Simulation summary

| Formula | Symmetry | Theory | Result |
|---|---|---|---|
| iron antimonide Fe3Sb2 | R-3m, No. 166 | PET-OMat, harmonic, on a structure that the potential relaxed and DFT didn't | ω_upper/ω_lower of the lowest phonon gap (MLIP, 1 if none) 1; zero-point vibrational energy (ZPVE) from a machine-learning interatomic potential 25.5 meV/atom; vibrational entropy at 298 K from a machine-learning potential 189.5 J/(mol K) |
| Cu2AgPSe4 | I-42m, No. 121 | r2SCAN | S_vib(50 K) 54.4 J/(mol K); S_vib(100 K) 128.0 J/(mol K); S_vib(200 K) 237.6 J/(mol K); S_vib(298 K) 310.4 J/(mol K); S_vib(600 K) 445.6 J/(mol K); S_vib(1000 K) 546.4 J/(mol K) |
| AlIn2Pt2PdHf3 | Amm2, No. 38 | r2SCAN | E above hull 1 meV/atom; energy of cohesion 5.64 eV atom⁻¹; density of states at the Fermi energy 0.22 per eV per atom; bare linear specific-heat coefficient γb 4.77 mJ/(mol K²); mass density 12.81 g/cm³; formation energy per atom including spin-orbit coupling -0.872 eV atom⁻¹ |
| Mg4Te3S | Pmn21 | r2SCAN+rVV10 | Cv (T = 50 K) 64.0 J/(mol K); Cv (T = 100 K) 118.4 J/(mol K); Cv (T = 200 K) 168.8 J/(mol K); Cv (T = 298 K) 184.0 J/(mol K); Cv (T = 600 K) 195.2 J/(mol K); Cv (T = 1000 K) 198.4 J/(mol K) |
| Ag6TeSe2 | C2/c | r2SCAN | E above hull 39 meV/atom; energy of cohesion 2.81 eV atom⁻¹; density of states at the Fermi energy 0.016 per eV per atom; bare linear specific-heat coefficient γb 0.36 mJ/(mol K²); mass density 7.82 g/cm³; formation energy per atom including spin-orbit coupling -0.080 eV atom⁻¹ |
| Ag7Zn2InSb2 | Cmmm | r2SCAN | E above hull 119 meV/atom; energy of cohesion 2.49 eV atom⁻¹; density of states at the Fermi energy 0.26 per eV per atom; bare linear specific-heat coefficient γb 7.4 mJ/(mol K²); mass density 8.97 g/cm³; formation energy per atom including spin-orbit coupling 0.052 eV atom⁻¹ |
| titanium gold carbide Ti2AuC | R-3m, No. 166 | PBEsol+DMFT | Sommerfeld constant 9.568 mJ/(mol K²) |
| Mn3Pd | Pm-3m | PBEsol+DMFT | Sommerfeld constant 71.44 mJ/(mol K²) |